Computed values

We ran r2SCAN+D3(BJ)-ATM on Ru substituting for Ta in ZrTaN3 (space group Pnma) (1 in 8) (remark: doubtful: it includes the strain energy of another functional's geometry) and found that its substitution energy is 5.43 eV.

When an arsenic-on-tellurium substitution (site 1 of 3) in ordered GaTe0.375Se0.5S0.125 (space group #1) (substituted fraction x = 1/6) is calculated with DFT (LDA) (remark: doubtful: it includes the strain energy of another functional's geometry), the substitution energy is 0.65 eV.

We ran PET-MAD-S 1.6+D3(BJ) (machine-learned potential) on a germanium-on-carbon substitution in Y2CI2 (space group #166) (substituted fraction x = 1/7) and found that its substitution energy is -0.62 eV.

We ran TM on a tantalum-on-tin substitution in CoSn2 (cobalt distannide) (space group #140) (substituted fraction x = 1/16) (remark: doubtful: it includes the strain energy of another functional's geometry) and found that its substitution energy is 0.63 eV.

When a zinc-on-indium substitution in InVSe2 (space group #187) (substituted fraction x = 1/9) is calculated with r2SCAN+SOC (remark: doubtful: it includes the strain energy of another functional's geometry), the substitution energy is 0.72 eV.

We ran DFT-PBEsol on a hafnium-on-titanium substitution in TiPtNiZn (space group #119) (substituted fraction x = 1/8) and found that its substitution energy is 0.03 eV.

We ran DFT (r2SCAN) on In substituting for Ga (site 1 of 2) in Ga2AlN3 (space group P31m) (1 in 12) and found that its substitution energy is 1.63 eV.

We ran PET-OMat-S (machine-learned potential) on a bismuth-on-titanium substitution (6-fold site) in LiScTi2O6 (space group #146) (substituted fraction x = 1/8) and found that its substitution energy is 6.96 eV.

When Ag substituting for Mg (next to 3 Mg, 1 Pd and 3 Rh) in Mg6Rh2Pd (space group P-3m1) (1 in 24) is calculated with r2SCAN+D3(BJ), the substitution energy is 0.53 eV.

We ran DFT (LDA) on a sodium-on-platinum substitution in damiaoite (PtIn2) (substituted fraction x = 1/8) (remark: doubtful: it includes the strain energy of another functional's geometry) and found that its substitution energy is 2.56 eV.

We ran BEEF-vdW on a palladium-on-aluminum substitution (site 3 of 3) in RuAl6 (space group #63) (substituted fraction x = 1/24) and found that its substitution energy is -0.89 eV.

We ran DFT (r2SCAN) on Sc substituting for Ti in Hf4TiC5 (space group I4/m) (1 in 4) and found that its substitution energy is 0.53 eV.

We ran DFT-PBEsol on O substituting for N (4-fold site) in Ba5NbN4F2 (space group Amm2) (1 in 16) and found that its substitution energy is -2.67 eV.

When a phosphorus-on-selenium substitution (next to 3 Cd and 1 Mg) in MgCd5S2Se4 (space group #146) (substituted fraction x = 1/8) is calculated with DFT (r2SCAN), the substitution energy is 2.56 eV.

We ran AM05 on a nickel-on-copper substitution in Mg2IrCuO6 (space group #146) (substituted fraction x = 1/4) (remark: doubtful: it includes the strain energy of another functional's geometry) and found that its substitution energy is -0.58 eV.

When an antimony-on-tellurium substitution in a sheet of WSTe (substituted fraction x = 1/12) is calculated with hybrid DFT (HSE06) (remark: doubtful: it includes the strain energy of another functional's geometry), the substitution energy is 1.54 eV.